Calculated properties

Within PBEsol+D3(BJ), orthorhombic KRbMg₂Ag₂Te₄ (C222, No. 21) is found to have a unit cell volume of 562.6 Å³ and a number of atoms in the cell of 20.

Within PET-MAD-S 1.6 (machine-learned potential), orthorhombic Y₅PAs₄ (Immm, No. 71) is found to have a unit cell volume of 486.0 Å³, a number of atoms in the cell of 20 and a volume per atom of 24.30 Å³.

Within PET-OMat-S (machine-learned potential), orthorhombic Ni₃SnSe₄ (Amm2, No. 38) is found to have a unit cell volume of 345.0 Å³ and a number of formula units Z of 2.

trigonal Ge (P3m1, No. 156) was studied in r2SCAN, where its unit cell volume equals 410.8 Å³ and its number of atoms in the cell equals 18.

Within PBEsol, monoclinic YAlN₂ (C2/m, No. 12) is found to have a unit cell volume (Z = 4) of 220.1 Å³.

chalcopyrite CuBS₂ was studied in r2SCAN+rVV10, where its unit cell volume (16 atoms) equals 223.0 Å³.

rhombohedral GeZrO₄ (R3̄m, No. 166) was studied in rSCAN, where its unit cell volume (hexagonal axes) equals 360.5 Å³, its number of atoms in the cell equals 36 and its volume per atom equals 10.01 Å³.

Within PBEsol, tetragonal BaSc₂HfO₆ (P4/mmm, No. 123) is found to have a unit cell volume of 126.6 Å³ and a number of atoms in the cell of 10.